Calculations on C2H7FeO8P (P21/c) with r2SCAN+U+rVV10 shifted to the HSE06 gap yield a long-wavelength limit of the optical refractive index n_∞ of 1.67, a high-frequency relative permittivity of 2.78, a refractive index n (λ = 589 nm) of 1.69, a Δn(λ → ∞) of 0.137, a birefringence (λ = 589 nm) of 0.143 and an Abbe value of 54.